DFT results

optB86b-vdW gives Ba5Sb2Te4 (space group R-3m) a V/N of 41.0 Å³/atom.